tetragonal Ag2HgO2 (P43212) was studied in r2SCAN, where its total spin moment equals 0.00 μB/formula unit. Within r2SCAN, trigonal Sr6Au2N3Cl (P-3m1) is found to have a magnetic moment per formula unit of 0.00 μB. rhombohedral K4TiOS3 (R3m) was studied in HSE06, where its total magnetic moment equals 0.00 μB/formula unit. Within r2SCAN, half-Heusler TiPtGe is found to have a magnetic moment of 0.00 μB per formula unit. trigonal Ti2W (P-3m1) was studied in r2SCAN, where its net magnetic moment equals 0.00 μB per formula unit. Within r2SCAN+rVV10, orthorhombic TiVSn2O8 (Immm) (remark: another spin order may be lower) is found to have a total spin moment of 1.00 μB per formula unit. Mn3VPN5 (P21) was studied in r2SCAN, where its net moment per formula unit equals 0.00 μB. Within r2SCAN, YThO2N (P3m1) is found to have a magnetic moment per formula unit of 0.00 μB. Within r2SCAN, orthorhombic FeNi2Ge3 (Pnma) is found to have a magnetic moment per formula unit of 0.00 μB. orthorhombic Tm6Ni2Ga (Immm) was studied in r2SCAN (remark: 4f moments left out), where its magnetic moment equals 0.00 μB per formula unit. rhombohedral NbRh4 (R-3m) was studied in PBE, where its total magnetic moment equals 0.00 μB per formula unit. Within r2SCAN+rVV10, Cs2K2ZnP2 (R-3m) is found to have a total spin moment of 0.00 μB per formula unit.